Computed values

Zr₅CN₄ (R3̄m) by r2SCAN => formation energy relative to the convex hull 16 meV atom⁻¹, cohesive energy Ec 7.29 eV/atom, N(EF) 0.29 per eV per atom, bare Sommerfeld coefficient 6.9 mJ/(mol K²), calculated density 7.09 g/cc